r2SCAN+rVV10 predicts that InS (space group P63/mmc, No. 194) (temperature: 600 K) has a median speed (heat carriers along the worst direction) of 1.1 km/s and a median lifetime (heat carriers along the worst direction) of 37 ps.
r2SCAN+U gives MnPO4 (space group C2/c, No. 15) (temperature: 300 K) a median speed (heat carriers along the worst direction) of 2.0 km/s and a median lifetime (heat carriers along the worst direction) of 6.1 ps.
DFT-r2SCAN gives BaNi2S4 (space group P21/m, No. 11) (temperature: 300 K) a median speed (heat carriers along the best direction) of 1.6 km/s and a median lifetime (heat carriers along the best direction) of 12 ps.
DFT-r2SCAN predicts that Zr(PO4)F (space group C2/c, No. 15) (temperature: 300 K) has a median speed (heat carriers along the worst direction) of 1.6 km/s and a median lifetime (heat carriers along the worst direction) of 7.1 ps.